DFT results

When the (100) facet of magnesium iron oxide Mg3Fe2O7 in #36 (O-terminated, with Fe, O and Mg beneath, from the bulk band edges) is calculated with r2SCAN+U, the valence band maximum below the vacuum level is 6.69 eV.

When the (110) facet of copper magnesium aluminum sulfide CuMg2AlS4 in #31 is calculated with DFT (r2SCAN), the valence band maximum below the vacuum level is 5.38 eV.

When the wurtzite-derived Mg2SbN3(010) surface in #36 (Mg2SbN3-terminated, with Mg2SbN3 beneath, from the bulk band edges) is calculated with DFT (r2SCAN), the valence band maximum below the vacuum level is 5.43 eV.

We ran hybrid DFT (HSE06) on the (011) facet of silver scandium tin sulfide AgScSnS4 in #74 (terminated by half a plane of Sn, with Ag beneath, from the bulk band edges) and found that its valence band maximum below the vacuum level is 6.10 eV.

When the Dy2TeSe2(100) surface in #62 is calculated with r2SCAN+rVV10 (remark: 4f levels left out), the valence band maximum below the vacuum level is 5.60 eV.

We ran r2SCAN+D3(BJ) on an ultrathin sheet of titanium tin selenide TiSn3Se8 (+1.5% uniaxial strain in its plane, at right angles to a shortest lattice vector) and found that its valence band maximum below the vacuum level is 6.05 eV.

We ran DFT (r2SCAN) on the (31-1) facet of calcium nickel ruthenium oxide Ca2NiRuO6 in #12 (terminated by half a plane of O, with half a plane of O and O beneath, from the bulk band edges) and found that its valence band maximum below the vacuum level is 5.94 eV.

We ran DFT (r2SCAN) on the dolomite-type SrSn(BO3)2(10-14) surface and found that its valence band maximum below the vacuum level is 6.36 eV.

When the (11-20) facet of strontium zinc platinum oxide Sr3ZnPtO6 in #167 (terminated by 2 Sr, with 2 O beneath, from the bulk band edges) is calculated with DFT (r2SCAN), the valence band maximum below the vacuum level is 3.12 eV.

We ran DFT (r2SCAN) on the Dion–Jacobson CsBiNb2O7(210) surface (terminated by half a plane of O, with NbO2 beneath, from the bulk band edges) and found that its valence band maximum below the vacuum level is 7.38 eV.

We ran hybrid DFT (HSE06) on the (001) surface of orthorhombic-I HfO2 in Pbca (ending in O over O and Hf, from the bulk band edges) and found that its valence band maximum below the vacuum level is 9.13 eV.

When the Ge2Te3(001) surface in #12 is calculated with DFT (r2SCAN), the valence band maximum below the vacuum level is 5.56 eV.

When the tetragonal β-bismuth trioxide(110) surface (O-terminated, with Bi beneath, from the bulk band edges) is calculated with DFT (r2SCAN), the valence band maximum below the vacuum level is 5.50 eV.

When the protactinium(V) chloride(010) surface in #15 (Cl-terminated, with 2 Cl beneath, from the bulk band edges) is calculated with hybrid DFT (HSE06), the valence band maximum below the vacuum level is 8.96 eV.

We ran r2SCAN+rVV10 on the (001) surface of RbGd2CuSe4 in Cmcm (ending in Se over Gd, from the bulk band edges) and found that its valence band maximum below the vacuum level is 5.09 eV.

When the (100) surface of Ba2P2S6 in P21/c (ending in S over S and Ba, from the bulk band edges) is calculated with hybrid DFT (HSE06), the valence band maximum below the vacuum level is 6.25 eV.

When the BiTe2Br4(01-1) surface in #2 (terminated by 2 Br, with TeBr2 beneath, from the bulk band edges) is calculated with hybrid DFT (HSE06), the valence band maximum below the vacuum level is 7.09 eV.

When the (11-20) facet of magnesium zinc oxide MgZn2O3 in #164 (9.0 Å film) is calculated with r2SCAN+D3(BJ)-ATM, the valence band maximum below the vacuum level is 5.08 eV.

We ran hybrid DFT (HSE06) on the BeGeAsP(011) surface in #24 (terminated by half a plane of As, with Be beneath, from the bulk band edges) and found that its valence band maximum below the vacuum level is 4.93 eV.

When the SnP4O12(010) surface in #60 (SnP2O4-terminated, with 2 O beneath, from the bulk band edges) is calculated with hybrid DFT (HSE06), the valence band maximum below the vacuum level is 9.62 eV.

We ran hybrid DFT (HSE06) on the (112) surface of NaS2 in I-42d (ending in half a plane of Na over Na and S, from the bulk band edges) and found that its valence band maximum below the vacuum level is 5.07 eV.

When the nickel(II) selenate(112) surface in #63 (O-terminated, with O beneath, from the bulk band edges) is calculated with r2SCAN+U, the valence band maximum below the vacuum level is 8.46 eV.

When the (001) facet of iron ruthenium oxide FeRuO4 in #14 (terminated by 2 O, with FeRu beneath, from the bulk band edges) is calculated with DFT (r2SCAN), the valence band maximum below the vacuum level is 6.15 eV.

In experiments on PbTiO3 (P4mm), the surface ionisation energy is 6.9 eV (valence band maximum relative to vacuum). We ran hybrid DFT (HSE06) on the cubic lead titanium oxide(310) surface (terminated by half a plane of O, with PbTiO beneath, from the bulk band edges) and found that its valence band maximum below the vacuum level is 5.81 eV.